Calculated properties

Formula & Symmetry & Functional & CIELAB lightness L* & a* (CIELAB colour) & b* (CIELAB color) & Colour coordinate C* (CIELAB) \\
\hline
DyPt2Si & Pnma & r²SCAN & 77 & -2 & 3 & 3 \\
calcium gallium phosphide CaGaP & Pnma & r²SCAN & 71 & -5 & 0.00 & 5 \\
barium copper silver nitride Ba2CuAgN & P21/m & r²SCAN+rVV10 & 70 & -1 & 5 & 5 \\
Cr-Ga compound CrGa4 & Im-3m & r²SCAN & 77 & -6 & 3 & 7 \\
strontium iridium tin antimonide SrIr2SnSb & P4/nmm & r²SCAN & 75 & -2 & 7 & 7 \\
scandium zirconium nitride ScZr2N3 & Immm & r²SCAN & 93 & -16 & 64 & 66 \\
Fe-Co-Al compound FeCoAl2 & P4/mmm & r²SCAN & 77 & 1 & 9 & 9 \\
Mg-Ir-Cu compound Mg6Ir5Cu & Cmmm & r²SCAN & 83 & 2 & 6 & 6 \\
IrPdP & P4/nmm & r²SCAN & 74 & 6 & 0.00 & 6 \\
C15 Laves phase GdRu2 & Fd-3m & r²SCAN & 87 & -1 & 8 & 8 \\
Pd-Au-Al compound Pd6AuAl & P4/mmm & r²SCAN & 83 & 1 & 4 & 4 \\
Sr-Mg-In-Sn compound Sr2MgIn3Sn4 & P-4m2 & r²SCAN & 82 & -2 & -1 & 2 \\
Mg2RhGa3 & C2/c & r²SCAN & 81 & 1 & -1 & 1 \\
Zr-Pt-Ag compound Zr2Pt9Ag & P4/mmm & r²SCAN & 84 & -5 & 2 & 5 \\
CuRuO4 & I41/a & r²SCAN+U+rVV10 & 68 & -4 & 11 & 11 \\
niobium gold zinc carbide Nb4AuZnC2 & P-6m2 & r²SCAN & 76 & 0.00 & 0.00 & 0.00 \\
Mn4Ni2GeSi & P-4m2 & r²SCAN & 76 & 2 & 0.00 & 2 \\
Nb-V-Mo compound NbV3Mo2 & P4/mmm & r²SCAN & 82 & -1 & 4 & 4 \\
Mg2Pd3 & P4/mmm & r²SCAN & 82 & -1 & 4 & 5 \\
Ba2Pt6BP & R-3m & r²SCAN & 77 & 1 & 5 & 5 \\
Y6Ge2As3Se & C2/m & r²SCAN & 63 & 2 & -2 & 3 \\
lanthanum ruthenium iridium antimonide La2RuIr3Sb4 & P-4m2 & r²SCAN & 74 & -2 & 7 & 8 \\
Mn-Ru-Ir compound Mn2RuIr & P4/mmm & r²SCAN & 84 & -2 & -3 & 3 \\
CaLaMg2Ag4 & R-3m & r²SCAN & 87 & -3 & 12 & 13 \\
barium tin bromide Ba3SnBr2 & Immm & r²SCAN+rVV10 & 59 & -5 & 0.00 & 5 \\
Sb (elemental antimony) & I41/amd & r²SCAN+rVV10 & 95 & 0.00 & 3 & 3 \\
Y8Si3Te3S & R-3m & r²SCAN+rVV10 & 67 & 6 & 1 & 6 \\
Y-Ni-Zn-Sn compound Y2Ni4ZnSn3 & P-4m2 & r²SCAN & 73 & 10 & 8 & 13 \\
Ba2Pt5Si4 & C2/m & r²SCAN & 71 & 2 & 4 & 4 \\
Nb-Ni-Zn compound NbNi6Zn & P4/mmm & r²SCAN & 85 & 3 & 3 & 4 \\
La-Mg-Al compound La2MgAl7 & P-4m2 & r²SCAN & 81 & 1 & -3 & 3 \\
Nb-V-Fe compound Nb2VFe3 & P63/mmc & r²SCAN & 82 & -1 & 5 & 5 \\